Calculated properties

Lu2 N1 (space group R-3m) by PET-OMat-S (machine-learned potential) → conventional cell volume (hexagonal axes, Z = 3) 170.9 Å³